Simulation summary

Stillinger-Weber (force field) predicts that trigonal Cd2Hg2STe3 (P3m1, No. 156) has a volume of the unit cell of 251.1 Å³ and a number of formula units Z of 1.
GGA-PBEsol predicts that cubic Sc3AgN (Pm-3m, No. 221) has a volume of the unit cell of 84.04 Å³ and a number of formula units Z of 1.